DFT results

Mn3Fe2O8 [C2/m] | r2SCAN+U | ⟨q<sub>Bader</sub>⟩(Mn) 1.99 e | ⟨q<sub>Bader</sub>⟩(Fe) 1.56 e | ⟨q<sub>Bader</sub>⟩(O) -1.14 e
TiCoPt<sub>2</sub> [No. 123] | r2SCAN + SOC | orbital magnetic moment of cobalt with spins along c 0.050 μB | Ti orbital magnetic moment (spin quantization axis along a) 0.010 μB
Hf<sub>6</sub>AgC<sub>4</sub>S<sub>4</sub> [No. 10] | DFT (r2SCAN) | bulk modulus 108 GPa
Sr2GeSbAs [P21/m], 121Sb Mössbauer spectrum | r2SCAN+rVV10 | isomeric shift of Sb referred to InSb -0.06 mm/s | Sb quadrupole interaction eQV_zz 11.47 mm/s | electric field gradient (EFG) V<sub>zz</sub> at antimony nuclei -26.2 ×10²¹ V/m² | EFG asymmetry parameter η at the Sb site 0.78